Computed values

Sn5Ge2Si3 (R3m)
functional: DFT-PBEsol
lowest optical phonon at the zone centre (negative if imaginary): 27.09 cm⁻¹

monoclinic Na3AlTe3 (P2_1/c, #14)
functional: r2SCAN+rVV10
hole mass (at 11° from [10−1]): 0.97 m_e
hole mass (at 29° from [101]): 1.6 m_e
hole mass (along b): 3.4 m_e

rhombohedral Mg6PtAu (R-3m, #166)
functional: DFT-r2SCAN
mean Bader basin volume (Mg): 6.8 Å³
mean Bader basin volume (Pt): 52.9 Å³
mean Bader basin volume (Au): 49.7 Å³

monoclinic Sc2Ti4O9 (Cc, #9)
functional: r2SCAN+U and HSE06
elastic constant (C46): 4.2 GPa

Ni2(O3)(SO4) (Pmn21)
functional: r2SCAN+U shifted to the HSE06 gap
refractive index at long wavelengths: 1.86
electronic permittivity: 3.45
refractive index at 589 nm: 1.89
birefringence at long wavelengths: 0.146
birefringence at 589 nm: 0.156
Abbe number: 30

monoclinic TiVO4 (C2/m, #12)
functional: DFT-HSE06
electronic permittivity: 5.08
refractive index: 2.25
birefringence: 0.130
reflectance below the gap: 0.148
electronic polarisability: 9.69 Å³ per formula unit

orthorhombic Y3Zn2In3 (Cmcm, #63)
functional: DFT-r2SCAN
mean Bader charge (Y): 1.55 e
mean Bader charge (Zn): -0.73 e
mean Bader charge (In): -1.06 e

film of HfO2(110) [Pca2_1] on GaAsO4(01-12) [P3_121]
functional: r2SCAN+rVV10
work of separation: 1.59 J/m²
shortest distance across: 1.76 Å
interface dipole: -1.66 eV

Cs2NpW3O12 (R-3m)
functional: DFT-r2SCAN
nearest neighbours (W–O): 1.89 Å
nearest neighbours (Np–O): 2.21 Å
nearest neighbours (Cs–O): 3.29 Å

Sn2HfSiO6 (R3), -2% biaxial strain in the (0001) plane
functional: DFT-HSE06
calculated band gap: 2.66 eV

scheelite-type calcium tungstate, at T = 600 K
functional: DFT-r2SCAN
lattice thermal conductivity (a): 1.7 W/(m K)
lattice thermal conductivity (b): 1.7 W/(m K)
lattice thermal conductivity (c): 1.7 W/(m K)

tetragonal BaCu2InSe4 (I-42m, #121)
functional: r2SCAN+rVV10
mean Bader charge (Ba): 1.45 e
mean Bader charge (Cu): 0.48 e
mean Bader charge (In): 1.12 e
mean Bader charge (Se): -0.88 e

NiPdGa (Cm)
functional: DFT-r2SCAN
width of hyperbolic range: 0.00 eV
mean interband ε2 from 800 to 2500 nm: 34

In0.5625Ga0.4375As/In0.75Al0.125Ga0.125As on InAs(001)
functional: HSE06 + spin-orbit coupling
electron barrier from the first layer into the second: 0.0799 eV
hole barrier from the first layer into the second: 0.151 eV
calculated first layer's gap: 0.208 eV
calculated second layer's gap: 0.439 eV

rhombohedral BaBi2S4 (R-3m, #166)
functional: r2SCAN+rVV10+SOC
volume: 27.7 Å³/atom

tetragonal GdYIn2Al4 (P4/mmm, #123), superlattice period 2 + 2
functional: DFT-r2SCAN
density of states within about 0.4 eV of the Fermi level: 0.339 states/eV per atom
spin polarisation near the Fermi level: -6.42 %
largest spin moment on one atom: 6.842 μB

orthorhombic Ca2Au3Al (Fmmm, #69)
functional: DFT-r2SCAN
states at Fermi level with spin-orbit coupling: 0.55 per eV per atom

double perovskite Ba2CaIrO6
functional: DFT-r2SCAN
bulk over shear modulus: 1.81
longitudinal sound speed: 5.57 km/s
transverse sound speed: 3.14 km/s
mean sound speed: 3.49 km/s
Debye temperature: 425 K
minimum lattice thermal conductivity: 1.1 W/(m K)

tetragonal ScPd6Bi (P4/mmm, #123)
functional: DFT-r2SCAN
states at the Fermi level per eV per atom of its element (Sc 3d): 0.14
states at the Fermi level per eV per atom of its element (Pd 4d): 0.14
states at the Fermi level per eV per atom of its element (Bi 6s): 0.018
states at the Fermi level per eV per atom of its element (Bi 6p): 0.38

orthorhombic LaInS3 (Pnma, #62)
functional: DFT-r2SCAN
elastic constant (C11): 108 GPa
elastic constant (C12): 52.6 GPa
elastic constant (C13): 58.9 GPa
elastic constant (C22): 135 GPa
elastic constant (C23): 57.2 GPa
elastic constant (C33): 141 GPa

rhombohedral Cr2Te2Se (R-3m, #166)
functional: r2SCAN+rVV10
exfoliation energy: 20.6 meV/Å²
exfoliation energy: 52 meV/atom
layer ionisation energy: 5.16 eV

Ta2W3GeSi9 (I4mm)
functional: r2SCAN+rVV10
calculated band gap: 0.00 eV

monoclinic Rb2YBiO4 (P2/m, #10)
functional: DFT-HSE06
calculated least direct gap: 3.41 eV
calculated band gap with spin-orbit coupling: 2.53 eV
calculated least direct gap with spin-orbit coupling: 2.96 eV

triclinic Li2Ti12O25 (P1, #1)
functional: DFT-HSE06
magnetic moment: 0.00 μB/atom